Simulation summary

| formula | space group | functional | mean vibrational wavenumber of the Mg sublattice [1/cm] | mean vibrational wavenumber of the Pd sublattice [1/cm] |
|---|---|---|---|---|
| Pd₂Mg | No. 62 | r2SCAN meta-GGA | 251 | 124 |